With DFT-r2SCAN, we obtain for ZnZrTe2 (space group Amm2) a formation energy relative to the convex hull of 102 meV/atom, a cohesion energy of 3.65 eV atom⁻¹, a density of states at the Fermi energy of 0.13 per eV per atom, a bare electronic specific heat coefficient γ of 1.24 mJ/(mol K²), a mass per unit volume of 7.13 g/cc and a ΔH_f (incl. SOC) of -0.718 eV atom⁻¹.
With DFT-r2SCAN, we obtain for Sr2Au4InGa3 (space group P-4m2) a formation energy relative to the convex hull of 6 meV/atom, a cohesion energy of 3.45 eV atom⁻¹, a density of states at the Fermi energy of 0.41 per eV per atom, a bare electronic specific heat coefficient γ of 9.7 mJ/(mol K²), a mass per unit volume of 9.63 g/cc and a ΔH_f (incl. SOC) of -0.651 eV atom⁻¹.
With DFT-r2SCAN, we obtain for monoclinic ZnSeO3 (space group P21/c) a heat capacity at 50 K and constant volume of 22.0 J/(mol K), a heat capacity at 100 K and constant volume of 48.0 J/(mol K), a heat capacity at 200 K and constant volume of 79.0 J/(mol K), a heat capacity at 298 K and constant volume of 96.0 J/(mol K), a heat capacity at 600 K and constant volume of 115.0 J/(mol K) and a heat capacity at 1000 K and constant volume of 121.0 J/(mol K).
Calculations on orthorhombic YB (space group Cmcm) with r²SCAN+rVV10 yield a heat capacity at 50 K and constant volume of 8.6 J/(mol K), a heat capacity at 100 K and constant volume of 19.8 J/(mol K), a heat capacity at 200 K and constant volume of 32.4 J/(mol K), a heat capacity at 298 K and constant volume of 39.0 J/(mol K), a heat capacity at 600 K and constant volume of 46.2 J/(mol K) and a heat capacity at 1000 K and constant volume of 48.4 J/(mol K).
With DFT-r2SCAN, we obtain for hexagonal MnAuZn4 (space group P6/mmm) a formation energy relative to the convex hull of 36 meV/atom, a cohesion energy of 2.22 eV atom⁻¹, a density of states at the Fermi energy of 0.25 per eV per atom, a bare electronic specific heat coefficient γ of 3.60 mJ/(mol K²), a mass per unit volume of 9.71 g/cc and a ΔH_f (incl. SOC) of -0.141 eV atom⁻¹.
Calculations on orthorhombic Rh2Sb (space group Pnma) with DFT-r2SCAN yield a formation energy relative to the convex hull of 4 meV/atom, a cohesion energy of 4.85 eV atom⁻¹, a density of states at the Fermi energy of 0.62 per eV per atom, a bare electronic specific heat coefficient γ of 4.35 mJ/(mol K²), a mass per unit volume of 11.28 g/cc and a ΔH_f (incl. SOC) of -0.362 eV atom⁻¹.
Calculations on TiIrCuAl5 (space group P3m1) with PBEsol+DMFT yield an electronic specific-heat coefficient γ of 6.616 mJ/(mol K²).
With PBEsol+DMFT, we obtain for tetragonal Ti12CuNi3 (space group I4/mmm) an electronic specific-heat coefficient γ of 46.67 mJ/(mol K²).
Calculations on orthorhombic MnPd7 (space group Cmmm) with DFT-r2SCAN yield a formation energy relative to the convex hull of 3 meV/atom, a cohesion energy of 4.18 eV atom⁻¹, a density of states at the Fermi energy of 0.88 per eV per atom, a bare electronic specific heat coefficient γ of 16.56 mJ/(mol K²) and a mass per unit volume of 11.12 g/cc.
Calculations on Sr3GaSn3 (space group C2/m) with DFT-r2SCAN yield a formation energy relative to the convex hull of 49 meV/atom, a cohesion energy of 3.25 eV atom⁻¹, a density of states at the Fermi energy of 0.27 per eV per atom, a bare electronic specific heat coefficient γ of 4.41 mJ/(mol K²), a mass per unit volume of 5.16 g/cc and a ΔH_f (incl. SOC) of -0.679 eV atom⁻¹.
With DFT-r2SCAN, we obtain for LaSbF8 (space group P21/m) a vib. entropy (50 K) of 33 J/(mol K), a vib. entropy (100 K) of 89 J/(mol K), a vib. entropy (200 K) of 189 J/(mol K), a vib. entropy (298 K) of 267 J/(mol K), a vib. entropy (600 K) of 423 J/(mol K) and a vib. entropy (1000 K) of 547 J/(mol K).
Calculations on ZnRuAs (space group P4/nmm) with PBEsol+DMFT yield an electronic specific-heat coefficient γ of 3.141 mJ/(mol K²).
Calculations on tetragonal Sc3Ru2Au (space group P4/mmm) with DFT-r2SCAN yield a formation energy relative to the convex hull of 0.0 meV/atom, a cohesion energy of 5.43 eV atom⁻¹, a density of states at the Fermi energy of 0.39 per eV per atom, a bare electronic specific heat coefficient γ of 5.52 mJ/(mol K²), a mass per unit volume of 8.58 g/cc and a ΔH_f (incl. SOC) of -0.759 eV atom⁻¹.
With r²SCAN+U+rVV10, we obtain for monoclinic NaCu2MnBr6 (space group C2/c) a formation energy relative to the convex hull of 52 meV/atom, a density of states at the Fermi energy of 0.53 per eV per atom, a bare electronic specific heat coefficient γ of 12.6 mJ/(mol K²) and a mass per unit volume of 4.44 g/cc.
With DFT-r2SCAN, we obtain for orthorhombic SrAuInGa2 (space group Imm2) a formation energy relative to the convex hull of 15 meV/atom, a cohesion energy of 3.23 eV atom⁻¹, a density of states at the Fermi energy of 0.32 per eV per atom, a bare electronic specific heat coefficient γ of 3.80 mJ/(mol K²), a mass per unit volume of 7.86 g/cc and a ΔH_f (incl. SOC) of -0.577 eV atom⁻¹.
With DFT-r2SCAN, we obtain for PdPuS2 (space group P21/c) a formation energy relative to the convex hull of 78 meV/atom, a cohesion energy of 4.73 eV atom⁻¹, a density of states at the Fermi energy of 0.60 per eV per atom, a bare electronic specific heat coefficient γ of 5.68 mJ/(mol K²), a mass per unit volume of 8.76 g/cc and a ΔH_f (incl. SOC) of -1.401 eV atom⁻¹.